When trigonal B2 F1 O3 Rb1 [P3] is calculated with r2SCAN, the unit cell volume is 88.76 Å³ and the number of atoms in the cell is 7.

When Si-III is calculated with vdW-DF2, the conventional cell volume is 325.0 Å³, the number of atoms in the cell is 16 and the volume per atom is 20.31 Å³.

When Ru6GaGe [P-6m2] is calculated with PBEsol, the cell volume V (Z = 1) is 108.4 Å³.

We ran SG4 on rhombohedral Pd1 Pt2 Sb2 [R-3m] and found that its cell volume V (hexagonal axes, 15 atoms) is 290.9 Å³.

We ran BEEF-vdW on trigonal Ba1 O2 Zn1 [P3_121] and found that its unit cell volume is 211.5 Å³, its number of formula units Z is 3 and its volume per atom is 17.62 Å³.

We ran PBEsol on CoFePt6 [I4/mmm] and found that its unit cell volume (Z = 2) is 226.7 Å³.

When chalcopyrite MnGeAs2 is calculated with optB88-vdW, the unit cell volume is 375.8 Å³ and the number of atoms in the cell is 16.

When spinel ZnGa2O4 [Fd-3m] is calculated with vdW-DF3-opt1, the unit cell volume is 584.5 Å³, the number of atoms in the cell is 56 and the volume per atom is 10.44 Å³.

We ran PET-MAD-S 1.6 (machine-learned potential) on rhombohedral Hf4 Si5 W1 [R-3m] and found that its conventional cell volume (hexagonal axes) is 542.2 Å³, its number of atoms in the cell is 30 and its volume per atom is 18.07 Å³.

When cubic Li1 Rh1 Sn1 Zr1 [F-43m] is calculated with LDA, the cell volume V (16 atoms) is 255.3 Å³.

We ran PBEsol on hexagonal Mn1 Te1 [P6_3/mmc] (remark: not the ground state; doubtful) and found that its unit cell volume (4 atoms) is 83.38 Å³.

We ran MS0 on hexagonal Si5 Zr3 [P-62m] and found that its unit cell volume (Z = 1) is 133.4 Å³.

We ran PBEsol on ScIrCo2 [P4/mmm] and found that its unit cell volume is 51.61 Å³ and its number of formula units Z is 1.

We ran revPBE on gamma-Ge3N4 and found that its cell volume is 583.3 Å³ and its number of formula units Z is 8.

We ran mBEEF on tiemannite (HgSe) and found that its unit-cell volume is 236.7 Å³ and its number of atoms in the cell is 8.

We ran PBE on monoclinic ordered Ge0.5Si0.5O2 [P2_1/c] and found that its volume of the unit cell (12 atoms) is 105.5 Å³.

We ran AM05 on rhombohedral Ag1 Ba4 Li3 Pd4 Zn4 [R3m] and found that its conventional cell volume (hexagonal axes, 48 atoms) is 1141 Å³.

We ran PBEsol+D3(BJ) on InGaS3 [Cmc21] and found that its unit-cell volume is 423.1 Å³, its number of atoms in the cell is 20 and its volume per atom is 21.16 Å³.

When NdIrSi [P213] is calculated with r2SCAN, the cell volume is 253.9 Å³, the number of formula units Z is 4 and the volume per atom is 21.16 Å³.

We ran r2SCAN on monoclinic Cu1 Se2 Y1 [P2/m] and found that its unit cell volume is 184.9 Å³, its number of formula units Z is 2 and its volume per atom is 23.11 Å³.

We ran r2SCAN on orthorhombic Al2 Cd1 O4 [Pnma] and found that its unit cell volume is 263.1 Å³ and its number of atoms in the cell is 28.

When monoclinic N6 Sr5 Ti2 [C2/c] is calculated with r2SCAN, the volume of the unit cell is 961.0 Å³, the number of atoms in the cell is 52 and the volume per atom is 18.48 Å³.

When TiO2-II [Pbcn] is calculated with PBE, the unit cell volume is 126.0 Å³ and the number of atoms in the cell is 12.

We ran r2SCAN on DyIr3B2 [P6/mmm] and found that its cell volume (6 atoms) is 79.92 Å³.